Simulation summary

* SrRhPdP2 (space group I-4m2): DFT (r2SCAN) unit cell volume 170.3 Å³, number of formula units Z 2